First-principles data

crystal & symmetry & functional & result \\
\hline
TiTaCu$_6$ & Pmm2, #25 & PET-MAD-S 1.6 (machine-learned potential) & unit cell volume (8 atoms) 102.6 Å³; volume per atom 12.82 Å³ \\
Mg$_2$OS & Pmmn, #59 & DFT (PBEsol) & unit cell volume (Z = 2) 110.2 Å³ \\
Ca$_3$PtAu & P2$_1$/c, #14 & r2SCAN meta-GGA & unit cell volume 538.6 Å³; number of formula units Z 4 \\
TaNb$_3$N$_4$ & Pmmm, #47 & rSCAN & unit cell volume (8 atoms) 85.42 Å³ \\
ZnPtAsO$_6$ & P-31c, #163 & r2SCAN meta-GGA & unit cell volume 188.3 Å³; number of formula units Z 2; volume per atom 10.46 Å³ \\
AlB2-type TiB2 & P6/mmm & DFT (PBEsol) & unit cell volume 25.13 Å³; number of formula units Z 1; volume per atom 8.376 Å³ \\
ZrCu$_4$Zn & F-43m, #216 & DFT-LDA & unit cell volume (Z = 4) 309.6 Å³ \\
Ge$_2$Zn$_3$As$_2$O$_2$ & I4/mmm, #139 & r2SCAN meta-GGA & unit cell volume 282.6 Å³; number of formula units Z 2; volume per atom 15.70 Å³ \\